crystal & space group & case & functional & remark & result \\
\hline
cubic Ru9Zn7Sb8 & Fm-3m & 121Sb Mössbauer effect & r²SCAN & - & mean isomer shift δ with respect to InSb 1.59 mm/s \\
Ga3Te & R-3m & (10-11) surface & GGA-PBEsol & - & WF 4.29 eV \\
half-Heusler MgPdSb & - & - & r²SCAN & - & TCR at room temperature 0.35 % per K; specific electrical resistance at 77 K 1.8 μΩ cm; 300 K resistivity of a 8 nm line along the most conductive of the three axes 23 μΩ cm; 300 K current-weighted mean free path of conduction electrons 12 nm; τ_Drude (300 K) 12 fs; electronic thermal conductivity from the Wiedemann–Franz law at room temperature 71 W/m·K \\
monoclinic C8H8Cl2CoN2S2 & C2/c & - & r2SCAN+rVV10 & - & ⟨V_Bader⟩(N) 17.0 Å^3; ⟨V_Bader⟩(H) 4.4 Å^3; ⟨V_Bader⟩(Co) 12.4 Å^3; ⟨V_Bader⟩(C) 9.7 Å^3; ⟨V_Bader⟩(S) 25.6 Å^3; ⟨V_Bader⟩(Cl) 33.7 Å^3 \\
tetragonal Sr3PbS4 & P4/mmm & - & r²SCAN & - & single-crystal elastic constant C13 18.88 GPa; single-crystal elastic constant C33 122.8 GPa; single-crystal elastic constant C44 23.46 GPa; Poisson's ratio from the Hill-averaged bulk and shear moduli 0.244; v_L (polycrystal) 4.653 km/s; polycrystalline shear wave velocity 2.709 km/s \\
rhombohedral BaTiO3 & R3m & Nb_Ti center & HSE & further charges may be stable & no-phonon line energy for hole trapping by the defect in charge state 0 3.40 eV; Franck–Condon relaxation energy on hole trapping by the 0 charge state 0.81 eV; average phonon energy for hole capture in charge state 0 78 meV; lower limit of the Huang-Rhys parameter for hole capture at q = 0 10.3; classical activation energy for non-radiative capture of a hole by the defect with charge 0 2.06 eV; luminescence peak if a centre of charge 0 captures a hole radiatively 2.59 eV \\
monoclinic MnAlGe & Cm & - & r²SCAN & - & position of the reflectivity dip 610 nm; R at the reflectance dip 53 % \\
In2Ga2PAs3 & P-4m2 & Pb substituting for Ga, 1 in 8 & GGA-PBEsol & doubtful & substitution energy 1.41 eV \\
triclinic Na2ZnPbSn4 & P1 & temperature: 300 & r²SCAN & - & lattice thermal conductivity along the most conductive direction at room temperature (BTE, r2SCAN) 0.80 W/m·K; mean κ_lat at room temperature with no phonon–isotope scattering (r2SCAN phonon BTE) 0.75 W/m·K; Γ_4ph/Γ_total of heat-carrying phonons at room temperature (r2SCAN, BTE) 12.0 %; thermal-conductivity-weighted median phonon mean free path at room temperature from r2SCAN BTE calculations 46.3 nm; lattice thermal conductivity along the a axis at room temperature from the Boltzmann transport equation with r2SCAN 0.77 W/m·K; BTE-calculated b-direction phonon thermal conductivity κ_ph at room temperature in r2SCAN 0.77 W/m·K \\
orthorhombic NiP & Pbca & - & HSE06 with spin–orbit coupling & - & a-axis Seebeck coefficient α_a (undoped, T = 300 K) -9 uV/K; a-axis Seebeck coefficient α_a (undoped, T = 600 K) -22 uV/K; a-axis Seebeck coefficient α_a (undoped, T = 900 K) -35 uV/K; intrinsic S_bb(300 K) -2 uV/K; intrinsic S_bb(600 K) -1 uV/K; intrinsic S_bb(900 K) 4 uV/K \\
orthorhombic La2GaSbO7 & Imma & temperature: 300 & r²SCAN & - & lattice thermal conductivity along the most conductive direction at room temperature (BTE, r2SCAN) 3.79 W/m·K; mean κ_lat at room temperature with no phonon–isotope scattering (r2SCAN phonon BTE) 3.32 W/m·K; Γ_4ph/Γ_total of heat-carrying phonons at room temperature (r2SCAN, BTE) 10.0 %; thermal-conductivity-weighted median phonon mean free path at room temperature from r2SCAN BTE calculations 20.5 nm; lattice thermal conductivity along the a axis at room temperature from the Boltzmann transport equation with r2SCAN 3.79 W/m·K; BTE-calculated b-direction phonon thermal conductivity κ_ph at room temperature in r2SCAN 3.15 W/m·K \\
triclinic C16H10O2S & P-1 & - & r2SCAN+rVV10 & - & calculated bandgap 1.67 eV \\